Simulation summary

GeO2 (Ima2) (+1% uniaxial strain along [100]) was studied in DFT (PBEsol), where its energy relative to the unstrained cell equals 0.284 meV/atom and its uniaxial stress, positive in tension equals 0.499 GPa. Within r2SCAN+rVV10, C12H32Br2CoO10 (P-1) is found to have a field gradient Vzz (Co) of -11.4 ×10²¹ V/m², a field gradient's asymmetry (Co) of 0.48, a quadrupole coupling size (Co) of 115 MHz, a highest NQR line (Co) of 24.1 MHz, a field gradient Vzz (Br) of 11.2 ×10²¹ V/m² and a field gradient's asymmetry (Br) of 0.34.